Computed values

formula & space group & case & theory & result \\
\hline
TlCrOsO6 & P312, No. 149 & 189Os Mössbauer spectrum & r²SCAN & isomer shift against a source of ¹⁸⁹Ir (Os) -0.79 mm/s \\
CsCl-type ZrOs & - & 189Os Mössbauer spectrum & r²SCAN & isomer shift against a source of ¹⁸⁹Ir (Os) -0.95 mm/s; quadrupole coupling (Os) 0.00 mm/s \\
Ba5Os2O9Br2 & P63/mmc, No. 194 & 189Os Mössbauer spectrum & r²SCAN & isomer shift against a source of ¹⁸⁹Ir (Os) -0.30 mm/s \\
Th2OsAg & P21/m, No. 11 & 189Os Mössbauer spectrum & r²SCAN & isomer shift against a source of ¹⁸⁹Ir (Os) -2.31 mm/s \\